## cubic ZrCo4Cd [F-43m]
DFT (r2SCAN) results
unit cell volume: 330.2 Å³
number of formula units Z: 4

## L12 PtNi3 [Pm-3m]
MEAM (force field) results
unit cell volume (Z = 1): 47.83 Å³

## ScPtF6 [P-1]
DFT (PBEsol) results
unit cell volume: 115.4 Å³
number of formula units Z: 1

## L11 CuPt [R-3m]
DFT (PBE) results
unit cell volume (hexagonal axes): 84.06 Å³
number of atoms in the cell: 6

## TiWFe4Al2 [P4/mmm]
r2SCANh results
unit cell volume (8 atoms): 95.52 Å³
volume per atom: 11.94 Å³

## LiFeF4 [P-421m]
r2SCAN+U results
unit cell volume (Z = 2): 129.6 Å³

## monoclinic TiMoAl4 [P2/c]
DFT (r2SCAN) results
unit cell volume: 186.2 Å³
number of atoms in the cell: 12

## hexagonal WSi [P-6m2]
DFT (r2SCAN) results
unit cell volume (2 atoms): 29.72 Å³
volume per atom: 14.86 Å³

## monoclinic Ag2Sc2Te3Se [Pc]
DFT (r2SCAN) results
unit cell volume (16 atoms): 518.2 Å³

## bct Sn [I4/mmm]
DFT-LDA results
unit cell volume: 51.06 Å³
number of atoms in the cell: 2

## cubic BaMoO3
PW91 results
unit cell volume (5 atoms): 67.40 Å³
volume per atom: 13.48 Å³

## YAu9Zn3 [C2/m]
DFT (r2SCAN) results
unit cell volume: 461.5 Å³
number of formula units Z: 2
volume per atom: 17.75 Å³

## tetragonal MgCo4Ga3 [P4/mmm]
hybrid DFT (HSE06) results
unit cell volume: 93.64 Å³
number of atoms in the cell: 8

## monoclinic Tl4TeIF [P21/m]
r2SCAN+rVV10 results
unit cell volume: 449.5 Å³
number of atoms in the cell: 14

## cubic MgMo2O4 [Fd-3m]
r2SCAN+U results
unit cell volume: 677.6 Å³
number of formula units Z: 8

## monoclinic InAg4Sn [C2/m]
DFT (PBEsol) results
unit cell volume: 226.0 Å³
number of atoms in the cell: 12

## alpha-Ti [P63/mmc]
DFT (PBE) results
unit cell volume (2 atoms): 34.68 Å³
volume per atom: 17.34 Å³

## orthorhombic Ba2Ta2O7 [Cmcm]
r2SCAN+rVV10 results
unit cell volume: 641.1 Å³
number of atoms in the cell: 44
volume per atom: 14.57 Å³

## tetragonal La2FeO4 [I4/mmm]
DFT (PBEsol) results
unit cell volume (14 atoms): 182.1 Å³

## orthorhombic Pb3RuO7 [Cmmm]
DFT (r2SCAN) results
unit cell volume: 306.2 Å³
number of formula units Z: 2

## Tl4PbTe3 [I4/mcm]
DFT (r2SCAN) results
unit cell volume (32 atoms): 1068 Å³
volume per atom: 33.39 Å³

## orthorhombic Ga2Al2As3Sb [Cmm2]
PET-OMAD-S (machine-learned potential) results
unit cell volume: 388.4 Å³
number of atoms in the cell: 16

## monoclinic Sc3Ga4AlAs8 [Pm]
PET-OMat-S (machine-learned potential) results
unit cell volume (16 atoms): 412.7 Å³

## CuAl2B2 [P4/mbm]
DFT (PBEsol) results
unit cell volume (10 atoms): 101.6 Å³

## Zr6TlB10Bi [P3m1]
r2SCAN+rVV10 results
unit cell volume: 231.3 Å³
number of atoms in the cell: 18

## K3TbSe3 [R3m]
DFT (PBE) results
unit cell volume (hexagonal axes): 739.0 Å³
number of formula units Z: 3

## Mg4MnSe5 [I-4]
r2SCAN+rVV10 results
unit cell volume (20 atoms): 516.6 Å³

## ZnGa4Se5 [Cmcm]
HSE06+D3 results
unit cell volume (Z = 8): 1957 Å³

## rhombohedral Cd2AsI [R3m]
PBE+D3(BJ) results
unit cell volume (hexagonal axes): 395.3 Å³
number of formula units Z: 3

## tetragonal BaZnSi [P4/nmm]
rev-vdW-DF2 results
unit cell volume (6 atoms): 150.8 Å³

## tetragonal SiB2O5 [I-4]
DFT (PBE) results
unit cell volume (Z = 4): 808.0 Å³

## orthorhombic Co2PtO4 [Imma]
PET-OMat-S (machine-learned potential) results
remark: not the ground state
unit cell volume (Z = 4): 321.8 Å³
volume per atom: 11.49 Å³